DFT results

We ran r²SCAN+rVV10 on CsScGeS₃ (space group P2₁/m, no. 11) (temperature: 600 K) and found that its cutoff frequency for 50% of the phonon heat transport in 100 nm grains is 57 cm-1 and its cutoff frequency for 90% of the phonon heat transport in 100 nm grains is 204 cm-1.
We ran r²SCAN with HSE06 band edges on a lithium substitutional on calcium in K2NiF4-type calcium orthosilicate (space group I4/mmm, no. 139) (at the chemical potential limit most favorable to the defect) (remark: further charges may be stable) and found that its ΔE_f(q = +1) with the Fermi energy at the VBM is 2.58 eV, its ΔE_f(q = 0) with the Fermi energy at the VBM is 2.06 eV and its ΔE_f(q = -1) with the Fermi energy at the VBM is 2.99 eV.
When Ag₃Pd₃Sn₂ (space group R3m, no. 160) (+6.75% shear, axes [0001] and [11̄00]) is calculated with r²SCAN, the avg. NN distance r_NN is 2.762 Å, the minimum distance from Sn to its nearest neighbors is 2.736 Å and the longest Sn–neighbour distance in the first coordination sphere is 3.407 Å.
When SrMgZn₂Ga (space group Imm2, no. 44) is calculated with r²SCAN, the Sr 4d partial density of states at the Fermi level per eV per Sr atom is 0.78, the Zn 3d partial density of states at the Fermi level per eV per Zn atom is 0.010, the Ga 4s partial density of states at the Fermi level per eV per Ga atom is 0.036 and the Ga 4p partial density of states at the Fermi level per eV per Ga atom is 0.86.
When KNaLiI₃ (space group P2₁/m, no. 11) is calculated with r²SCAN+rVV10, the Na quadrupolar coupling constant C_Q (absolute value) is 0.617 MHz, the highest zero-field quadrupole resonance frequency of the Na nuclei is 0.312 MHz, the electric field gradient (EFG) V_zz at lithium nuclei is -0.036 ×10²¹ V/m², the Li-site field-gradient asymmetry parameter is 0.63, the Li quadrupolar coupling constant C_Q (absolute value) is 0.035 MHz and the highest zero-field quadrupole resonance frequency of the Li nuclei is 0.018 MHz.
We ran HSE06 on W on Nb's site in AgCu2NbSe4 (space group P-42m) and found that its transition level ε(0/+) measured from the VBM is 1.19 eV and its transition level ε(0/+) measured down from the CBM is 0.83 eV.
We ran r²SCAN on CuAl₂Cr₃S₈ (space group R3m, no. 160) and found that its mean Bader atomic volume of copper is 13.9 Å3, its mean Bader atomic volume of aluminum is 5.0 Å3, its mean Bader atomic volume of chromium is 9.6 Å3 and its mean Bader atomic volume of sulfur is 24.1 Å3.
When the (112) surface of La3Pt2Si2N3 (space group I4/mmm) (ending in Si over LaN) is calculated with r²SCAN, the specific surface energy is 1.02 J m-2.